Simulation summary

monoclinic CeK2Cl8 (space group C2/m) by r²SCAN+rVV10 => electric field gradient (EFG) V_zz at potassium nuclei 1.36 ×10²¹ V/m², asymmetry parameter of the electric field gradient at K 0.31, K quadrupolar coupling magnitude 1.98 MHz, frequency of the uppermost K NQR line 1.00 MHz, electric field gradient (EFG) V_zz at cerium nuclei 3.68 ×10²¹ V/m², asymmetry parameter of the electric field gradient at Ce 0.67
Ce2Fe17H3 (space group R-3m) by r2SCAN => electric field gradient (EFG) V_zz at hydrogen nuclei 0.18 ×10²¹ V/m², asymmetry parameter of the electric field gradient at H 0.93, H quadrupolar coupling magnitude 0.013 MHz, frequency of the uppermost H NQR line 0.012 MHz
monoclinic Bi2O2S (space group C2/c) by r2SCAN => electric field gradient (EFG) V_zz at bismuth nuclei -26.9 ×10²¹ V/m², asymmetry parameter of the electric field gradient at Bi 0.26, Bi quadrupolar coupling magnitude 274 MHz, frequency of the uppermost Bi NQR line 45.5 MHz, electric field gradient (EFG) V_zz at oxygen nuclei -5.09 ×10²¹ V/m², asymmetry parameter of the electric field gradient at O 0.72
orthorhombic ZrNiS2 (space group Pnma) by r2SCAN => electric field gradient (EFG) V_zz at nickel nuclei 2.90 ×10²¹ V/m², asymmetry parameter of the electric field gradient at Ni 0.48, Ni quadrupolar coupling magnitude 11.3 MHz, frequency of the uppermost Ni NQR line 5.88 MHz, electric field gradient (EFG) V_zz at zirconium nuclei 1.45 ×10²¹ V/m², asymmetry parameter of the electric field gradient at Zr 0.68
CaRuIrSi2 (space group I-4m2) by r2SCAN => electric field gradient (EFG) V_zz at silicon nuclei 1.85 ×10²¹ V/m², asymmetry parameter of the electric field gradient at Si 0.38
tetragonal In2Pd5Hf (space group I4/mmm) by r2SCAN => electric field gradient (EFG) V_zz at hafnium nuclei -2.49 ×10²¹ V/m², asymmetry parameter of the electric field gradient at Hf 0.00, Hf quadrupolar coupling magnitude 203 MHz, frequency of the uppermost Hf NQR line 43.5 MHz, electric field gradient (EFG) V_zz at indium nuclei -6.38 ×10²¹ V/m², asymmetry parameter of the electric field gradient at In 0.00
tetragonal Ca2YW2O12As (space group I41/a) by r2SCAN => electric field gradient (EFG) V_zz at calcium nuclei -1.57 ×10²¹ V/m², asymmetry parameter of the electric field gradient at Ca 0.70, Ca quadrupolar coupling magnitude 1.55 MHz, frequency of the uppermost Ca NQR line 0.315 MHz, electric field gradient (EFG) V_zz at yttrium nuclei -6.94 ×10²¹ V/m², asymmetry parameter of the electric field gradient at Y 0.00
tetragonal AlRu5Ti4 (space group P4/mmm) by r2SCAN => electric field gradient (EFG) V_zz at aluminum nuclei -0.91 ×10²¹ V/m², asymmetry parameter of the electric field gradient at Al 0.00, Al quadrupolar coupling magnitude 3.24 MHz, frequency of the uppermost Al NQR line 0.972 MHz
monoclinic Ni5Ba2Si4 (space group C2/m) by r2SCAN => electric field gradient (EFG) V_zz at barium nuclei -8.56 ×10²¹ V/m², asymmetry parameter of the electric field gradient at Ba 0.66, Ba quadrupolar coupling magnitude 48.9 MHz, frequency of the uppermost Ba NQR line 26.1 MHz
Ti5Rh6Pd (space group Immm) by r2SCAN => electric field gradient (EFG) V_zz at palladium nuclei 2.75 ×10²¹ V/m², asymmetry parameter of the electric field gradient at Pd 0.89, Pd quadrupolar coupling magnitude 43.9 MHz, frequency of the uppermost Pd NQR line 11.8 MHz
tetragonal AlVMn2 (space group P4/mmm) by r2SCAN => electric field gradient (EFG) V_zz at manganese nuclei -1.61 ×10²¹ V/m², asymmetry parameter of the electric field gradient at Mn 0.85, Mn quadrupolar coupling magnitude 12.8 MHz, frequency of the uppermost Mn NQR line 3.47 MHz, electric field gradient (EFG) V_zz at vanadium nuclei -0.25 ×10²¹ V/m², asymmetry parameter of the electric field gradient at V 0.00
monoclinic Tl3Li2NaBr6 (space group C2/m) by r²SCAN+rVV10 => electric field gradient (EFG) V_zz at sodium nuclei 0.36 ×10²¹ V/m², asymmetry parameter of the electric field gradient at Na 0.07, Na quadrupolar coupling magnitude 0.917 MHz, frequency of the uppermost Na NQR line 0.459 MHz, electric field gradient (EFG) V_zz at lithium nuclei -0.035 ×10²¹ V/m², asymmetry parameter of the electric field gradient at Li 0.69
tetragonal PaTbGe2O8 (space group I-4m2) by r2SCAN => electric field gradient (EFG) V_zz at protactinium nuclei -3.14 ×10²¹ V/m², asymmetry parameter of the electric field gradient at Pa 0.00
orthorhombic SnAtCl (space group Pnma) by r²SCAN+rVV10 => electric field gradient (EFG) V_zz at tin nuclei -7.44 ×10²¹ V/m², asymmetry parameter of the electric field gradient at Sn 0.72, electric field gradient (EFG) V_zz at astatine nuclei -71.4 ×10²¹ V/m², asymmetry parameter of the electric field gradient at At 0.07, electric field gradient (EFG) V_zz at chlorine nuclei 7.67 ×10²¹ V/m², asymmetry parameter of the electric field gradient at Cl 0.06
orthorhombic Pt2Rb3O4 (space group Cmcm) by r2SCAN => electric field gradient (EFG) V_zz at oxygen nuclei -7.15 ×10²¹ V/m², asymmetry parameter of the electric field gradient at O 0.82, O quadrupolar coupling magnitude 4.43 MHz, frequency of the uppermost O NQR line 1.21 MHz
monoclinic Sn4Mg2Sr3 (space group C2/m) by r2SCAN => electric field gradient (EFG) V_zz at magnesium nuclei 0.50 ×10²¹ V/m², asymmetry parameter of the electric field gradient at Mg 0.62, Mg quadrupolar coupling magnitude 2.38 MHz, frequency of the uppermost Mg NQR line 0.672 MHz
monoclinic LaSbF8 (space group P21/m) by r2SCAN => electric field gradient (EFG) V_zz at lanthanum nuclei 11.8 ×10²¹ V/m², asymmetry parameter of the electric field gradient at La 0.77, La quadrupolar coupling magnitude 58.6 MHz, frequency of the uppermost La NQR line 11.8 MHz, electric field gradient (EFG) V_zz at antimony nuclei -6.00 ×10²¹ V/m², asymmetry parameter of the electric field gradient at Sb 0.30
monoclinic GaRh2La2 (space group C2/c) by r2SCAN => electric field gradient (EFG) V_zz at gallium nuclei -4.41 ×10²¹ V/m², asymmetry parameter of the electric field gradient at Ga 0.22, Ga quadrupolar coupling magnitude 18.2 MHz, frequency of the uppermost Ga NQR line 9.18 MHz
triclinic C14H12N2O4 (space group P-1) by r²SCAN+rVV10 => electric field gradient (EFG) V_zz at nitrogen nuclei -10.0 ×10²¹ V/m², asymmetry parameter of the electric field gradient at N 0.29, N quadrupolar coupling magnitude 4.96 MHz, frequency of the uppermost N NQR line 4.08 MHz
tetragonal SnBaAs2 (space group I4/mcm) by r²SCAN+rVV10 => electric field gradient (EFG) V_zz at arsenic nuclei -23.5 ×10²¹ V/m², asymmetry parameter of the electric field gradient at As 0.58, As quadrupolar coupling magnitude 177 MHz, frequency of the uppermost As NQR line 93.1 MHz
monoclinic NaErS2O8 (space group P21/m) by r2SCAN => electric field gradient (EFG) V_zz at sodium nuclei -1.40 ×10²¹ V/m², asymmetry parameter of the electric field gradient at Na 0.84, Na quadrupolar coupling magnitude 3.51 MHz, frequency of the uppermost Na NQR line 1.95 MHz
Fe8Co2Ni (space group C2/m) by r2SCAN => electric field gradient (EFG) V_zz at cobalt nuclei -1.41 ×10²¹ V/m², asymmetry parameter of the electric field gradient at Co 0.32, Co quadrupolar coupling magnitude 14.4 MHz, frequency of the uppermost Co NQR line 3.04 MHz, electric field gradient (EFG) V_zz at nickel nuclei 1.30 ×10²¹ V/m², asymmetry parameter of the electric field gradient at Ni 0.67
rhombohedral CuNi2Sc4 (space group R-3m) by r2SCAN => electric field gradient (EFG) V_zz at nickel nuclei 0.98 ×10²¹ V/m², asymmetry parameter of the electric field gradient at Ni 0.00, Ni quadrupolar coupling magnitude 3.83 MHz, frequency of the uppermost Ni NQR line 1.92 MHz, electric field gradient (EFG) V_zz at copper nuclei 0.20 ×10²¹ V/m², asymmetry parameter of the electric field gradient at Cu 0.00
trigonal Cr8MoTa3 (space group P3m1) by r2SCAN => electric field gradient (EFG) V_zz at molybdenum nuclei 0.17 ×10²¹ V/m², asymmetry parameter of the electric field gradient at Mo 0.00, Mo quadrupolar coupling magnitude 0.093 MHz, frequency of the uppermost Mo NQR line 0.028 MHz